We ran PET-OMAD-S (machine-learned potential) on NaCl-type SnSe and found that its unit-cell volume is 210.3 Å³ and its number of atoms in the cell is 8. When LiCuP in P4/nmm is calculated with DFT-r2SCAN, the unit-cell volume (Z = 2) is 83.88 Å³.